CsAlO2 in Fd-3m, cubic by r2SCAN -> phonon cutoff frequency 930 cm-1, highest longitudinal-optic mode frequency at the Brillouin zone centre 924 cm-1, phonon band centre 349 cm-1, Debye temp. (from avg. phonon frequency) 670 K, largest gap in the phonon spectrum 258 cm-1, zero-point vibrational energy (ZPVE) 64.9 meV/atom
Fe3ZnC in R-3m, rhombohedral by r2SCAN -> ΔEf 0.09 eV atom⁻¹
CuMnBr6 in C2/m, monoclinic by r2SCAN+U+rVV10 -> theoretical Eg (direct) 0.32 eV
LiAlC in P4/nmm, tetragonal, ISPIN = 1 by r2SCAN -> V/N 10.9 Å³ per atom
Sc6Mn2Sb in Immm, orthorhombic by r2SCAN -> mean Sc Bader volume 15.8 Å³, mean Mn Bader volume 29.6 Å³, mean Sb Bader volume 41.7 Å³
K2SnAs2S6 in P-3, trigonal, at 600 kelvin by r2SCAN+rVV10 -> median heat-carrier speed in the least thermally conductive direction 1.4 km s⁻¹, median relaxation time τ of the heat carriers in the most thermally resistive direction 3.4 ps
Ba6Tc2ON6 in R-3 by r2SCAN -> n(N 2p) per atom summed over filled states 4.2, centre of gravity of the occupied N 2p states with respect to the Fermi energy -3.88 eV
AgCu(NH3)4(SCN)3 in C2/m, monoclinic by HSE06 -> theoretical Eg (direct) 3.62 eV